We ran HSE06 hybrid DFT on a (010)-oriented Ca5Se4S surface [Immm] (top layer Ca5Se4S, then Ca5Se4S, from the bulk band edges) and found that its surface ionization energy is 5.18 eV.

When a (10-10)-oriented VS surface [P6_3/mmc] is calculated with r2SCAN meta-GGA, the surface ionization energy is 4.92 eV.